compound & symmetry & system & functional & remark & result \\
\hline
monoclinic Se$_3$Sn$_2$Te & Pm & - & r2SCAN+rVV10 & - & 11 component of the elastic stiffness tensor in Voigt notation 26.0 GPa; 12 component of the elastic stiffness tensor in Voigt notation 13.4 GPa; 13 component of the elastic stiffness tensor in Voigt notation 13.5 GPa; 22 component of the elastic stiffness tensor in Voigt notation 100 GPa; 23 component of the elastic stiffness tensor in Voigt notation 28.6 GPa; 33 component of the elastic stiffness tensor in Voigt notation 101 GPa \\
orthorhombic AsP$_3$Sc$_4$ & Cmmm & - & r2SCAN & - & 44 component of the elastic stiffness tensor in Voigt notation 54.8 GPa; 55 component of the elastic stiffness tensor in Voigt notation 91.1 GPa; 66 component of the elastic stiffness tensor in Voigt notation 54.9 GPa \\
orthorhombic Ga$_5$Ir$_2$Y & Immm & - & r2SCAN & - & product of resistivity and electron mean free path along the least favourable axis 19.4 ×10⁻¹⁶ Ω m² \\
spinel Fe$_2$O$_4$Zn & - & neutral O vacancy ($\mathrm{V_{O}}$), oxygen-rich environment & r2SCAN+U & - & change in total magnetic moment 2 μ_B \\
trigonal Ba$_3$In$_2$O$_9$W & P-3m1 & - & r2SCAN & - & modulus of rigidity 76.2 GPa; modulus of elasticity in tension 194 GPa; Poisson ratio (ν) 0.27; crystallographic density D$_x$ 7.42 g cm⁻³; bulk modulus 142 GPa; A^U 0.01 \\
NaAmO2(CO3) & P63/mmc & - & r2SCAN shifted to the HSE06 gap & - & theoretical absorption threshold measured from the band-gap energy 0.32 eV; photon energy hν at the 10 per micron onset of direct absorption 2.63 eV; absorption coefficient at 589 nm from direct transitions 0.00 per μm; photovoltaic efficiency limit of a 0.5 μm film from direct optical transitions 9.9 % \\
tetragonal GaMnSn & I4/mmm & - & r2SCAN & - & maximum local spin magnetic moment μ$_{spin}$ within a sphere 3.63 μ_B; energy by which the best altermagnetic configuration is favored over the best non-altermagnetic one -22 meV per magnetic atom \\
tetragonal AgIn$_2$SbTe$_2$ & I-4m2 & - & HSE06+D3 & - & net magnetic moment μ 0.00 μB per atom \\
tetragonal BaBiHMg & P4/nmm & (100) face, 9.4 Å thick film & HISS & - & surface IP 3.71 eV \\
hexagonal IrPtRhY$_3$Zn$_3$ & P-6 & - & r2SCAN & - & B$_0$ 113 GPa \\
trigonal Ge$_7$V$_{10}$ & P-31m & - & r2SCAN & - & theoretical electronic band gap 0.00 eV \\
monoclinic Na$_2$Pt$_4$S$_5$Se & Cm & - & HSE06 & doubtful: two programs disagree under PBEsol & reciprocal of the direction-averaged inverse hole effective mass 0.921 m₀ \\
monoclinic Ga$_2$In$_2$S$_3$Se & Cm & biaxial ε$_∥$ = +2%, (100) plane & HSE06+D3(BJ) & - & wavenumber of the lowest-lying optical phonon at the Brillouin zone centre (negative if imaginary) 54.64 cm⁻¹ \\
MnNbF6 & Fm-3m & (100) surface, ending in F over MnNbF4, from the bulk band edges & HSE06 & - & surface electron affinity 3.58 eV \\
interface between YZn and H-terminated diamond(110) & - & - & r2SCAN & - & γ$_{int}$ 0.25 J/m^2 \\
tetragonal Ba$_3$Lu$_2$O$_6$ & I4/mmm & - & r2SCAN & - & average electron effective mass 1.10 m₀ \\
CuAl$_2$(110) (I4/mcm)/LaSeF(10-10) (P6$_3$/mmc), fit 2 & - & - & r2SCAN+rVV10 with HSE06 band edges & this method failed a lab check: a barrier's change between two metals on one substrate & Φ$_{Bn}$ 0.413 eV; Φ$_{Bp}$ 2.03 eV \\
SrGa2O4 & Fd-3m & - & PBEsol & - & relative permittivity ε$_r$ (electronic contribution, averaged over directions) 4.169; zero-frequency electronic refractive index (directional average) 2.042; extraordinary minus ordinary refractive index 0.000 \\
RbLuSe$_2$(10-14) (R-3m) on top of TiO$_2$(100) (P4$_2$/mnm) & - & - & r2SCAN+rVV10 with HSE06 band edges & - & barrier height for holes going from RbLuSe$_2$ to TiO$_2$ 2.67 eV; barrier height for electrons going from TiO$_2$ to RbLuSe$_2$ 1.95 eV \\
tetragonal Al$_3$Ni$_2$Pt & P4/mmm & - & r2SCAN & - & wavenumber of the lowest-lying optical phonon at the Brillouin zone centre (negative if imaginary) 95.74 cm⁻¹ \\
Cu2HgZrSe2Te2 & Fmm2 & - & v2-sregTM & - & theoretical lowest direct bandgap 0.391 eV \\
orthorhombic BiBrO$_2$Pb & Cmcm & - & r2SCAN & - & n-type DOS effective mass 0.36 m₀; CB effective density of states at room temperature 5.4e+18 per cm³; energy difference between the first and second conduction bands 0.51 eV; effective mass of holes 1.4 m₀; hole DOS effective mass 3.9 m₀; effective DOS N$_v$ (T = 300 K) 1.9e+20 per cm³ \\
Ca3InP3 & Pnma & interstitial P & r2SCAN with HSE06 band edges & further charges may be stable & ZPL position for electron capture by a center of charge +1 1.03 eV; E$_{rel}$ (e⁻ capture at q = +1) 0.64 eV; mean energy of the phonons coupled to electron capture by a center of charge +1 21 meV; lower-bound Huang-Rhys factor for capture of an electron by the defect with charge +1 30.0; classical electron capture barrier ΔE$_b$ (initial charge +1) 0.06 eV \\
orthorhombic Au$_3$Hf & Pmmn & - & PET-OMATPES (a learned potential that was trained on r2SCAN), at its own relaxed structure and not DFT's & - & atomic volume 17.9 Å³/atom \\